1. MgAgInTe3 (Cm): HSE06 mean distance from the In site to its 4 nearest neighbours 2.817 Å